Simulation summary

| Compound | Symmetry | Method | Bulk elastic modulus [GPa] |
|---|---|---|---|
| 6H-CaAlSi | P63/mmc | PBEsol | 60 |